DFT results

## NbSr2O4 in I4/mmm
vdW-DF-cx results
lowest optical phonon at the zone centre (negative if imaginary): 102.6 cm⁻¹

## ordered Cs1.5Li0.5Mo0.5W0.5O4 in P3m1
DFT-PBEsol results
lowest optical phonon at the zone centre (negative if imaginary): 26.45 cm⁻¹
mean electronic relative permittivity: 2.879
long-wavelength refractive index (mean over directions): 1.697
birefringence (extraordinary less ordinary index): 0.020

## IrYP in P-6m2
vdW-DF3-opt1 results
lowest optical phonon at the zone centre (negative if imaginary): 116.0 cm⁻¹

## Pt9Zr2Mg in P4/mmm
EAM (force field) results
lowest optical phonon at the zone centre (negative if imaginary): 40.53 cm⁻¹

## L12 TiCo3 in Pm-3m, +2.4% biaxial strain in the (110) plane, other dimensions held
DFT-PBEsol results
lowest optical phonon at the zone centre (negative if imaginary): 163.4 cm⁻¹

## MoZrSiGe in Pmm2
DFT-PBEsol results
lowest optical phonon at the zone centre (negative if imaginary): 47.03 cm⁻¹

## Zn5CdMgTe7 in R3m
DFT-HSE06 results
lowest optical phonon at the zone centre (negative if imaginary): 20.32 cm⁻¹

## HgCa2SSe2 in Cmc2_1
DFT-r2SCAN results
lowest optical phonon at the zone centre (negative if imaginary): 31.69 cm⁻¹
mean electronic relative permittivity: 5.158
long-wavelength refractive index (mean over directions): 2.271

## PtBaSeO6 in P312
r²SCAN+D3(BJ) results
lowest optical phonon at the zone centre (negative if imaginary): 92.46 cm⁻¹
mean electronic relative permittivity: 4.289
long-wavelength refractive index (mean over directions): 2.071
birefringence (extraordinary less ordinary index): -0.387

## MoTa2V in P4/mmm
PET-MAD-S 1.6 (machine-learned potential) results
lowest optical phonon at the zone centre (negative if imaginary): 99.66 cm⁻¹

## Cu2V in Immm
HISS results
lowest optical phonon at the zone centre (negative if imaginary): -296.5 cm⁻¹

## RuSrTeO6 in P312
vdW-DF2 results
lowest optical phonon at the zone centre (negative if imaginary): 128.1 cm⁻¹

## CaF2 in Fm-3m, +2.25% shear strain between [110] and [001]
DFT-HSE06 results
lowest optical phonon at the zone centre (negative if imaginary): 238.8 cm⁻¹

## LaFBr2 in P6_3/mmc, ε_[11-20] = +0.75%, uniaxial
HSE06+D3 results
lowest optical phonon at the zone centre (negative if imaginary): 11.55 cm⁻¹

## SrO2 in C2/c
DFT-PBEsol results
lowest optical phonon at the zone centre (negative if imaginary): 106.6 cm⁻¹
mean lattice thermal conductivity at 300 K: 4.779 W/(m K)
mean lattice thermal conductivity at 300 K with a single isotope of each element: 4.788 W/(m K)

## SnPb2Br6 in R-3m
DFT (LDA) results
lowest optical phonon at the zone centre (negative if imaginary): 18.04 cm⁻¹

## Mg2SO in Cmmm
DFT (LDA) results
lowest optical phonon at the zone centre (negative if imaginary): 49.28 cm⁻¹
mean electronic relative permittivity: 3.735
long-wavelength refractive index (mean over directions): 1.933

## InLiTe2 in P-3m1, at 2 GPa
DFT-HSE06 results
lowest optical phonon at the zone centre (negative if imaginary): 91.25 cm⁻¹

## AlPd2Fe2 in R-3m, keeping the Fe2Co2Al lattice
DFT-r2SCAN results
lowest optical phonon at the zone centre (negative if imaginary): 201.8 cm⁻¹

## orthorhombic tridymite (SiO2) in C222_1, -2% isotropic strain within the (100) plane
DFT-PBEsol results
lowest optical phonon at the zone centre (negative if imaginary): 46.85 cm⁻¹

## Ag7In in Fm-3m
PET-MAD-S 1.6 (machine-learned potential) results
lowest optical phonon at the zone centre (negative if imaginary): 65.39 cm⁻¹

## ordered MgSe0.5Te0.5 in R-3m, at 4 GPa
DFT-PBEsol results
lowest optical phonon at the zone centre (negative if imaginary): 94.77 cm⁻¹

## Cd3Ir2Fe in P4/mmm, keeping the FeIr2Al3 lattice
DFT-HSE06 results
lowest optical phonon at the zone centre (negative if imaginary): 121.3 cm⁻¹

## 1T-TaSe2, ε_[11-20] = -0.8%, uniaxial
BEEF-vdW results
lowest optical phonon at the zone centre (negative if imaginary): 139.2 cm⁻¹

## Nb3RuCN3 in Pm
DFT-PBEsol results
lowest optical phonon at the zone centre (negative if imaginary): 91.28 cm⁻¹

## MgCdGe2As4 in I-4, +2% uniaxial strain along [100], other dimensions held
DFT-r2SCAN results
lowest optical phonon at the zone centre (negative if imaginary): 60.55 cm⁻¹

## SiSSe in C2/m, at 4 GPa
PET-OMat-S+D3(BJ) (machine-learned potential) results
lowest optical phonon at the zone centre (negative if imaginary): 102.1 cm⁻¹

## Mg7In in Fm-3m
DFT (LDA) results
lowest optical phonon at the zone centre (negative if imaginary): 92.06 cm⁻¹

## TaZrScO6 in P4_2nm, -2.4% isotropic strain within the (001) plane
MACE-MPA-0+D3(BJ) (machine-learned potential) results
lowest optical phonon at the zone centre (negative if imaginary): 51.60 cm⁻¹

## TiCuAu in I4mm
DFT-PBEsol results
lowest optical phonon at the zone centre (negative if imaginary): 151.3 cm⁻¹

## Mg2GeO4 in Fd-3m, ε_[001] = +3%, uniaxial
DFT-PBEsol results
lowest optical phonon at the zone centre (negative if imaginary): 191.6 cm⁻¹

## Ag2TeI4 in I4/m, +1.6% isotropic strain within the (100) plane
AM05 results
lowest optical phonon at the zone centre (negative if imaginary): 30.68 cm⁻¹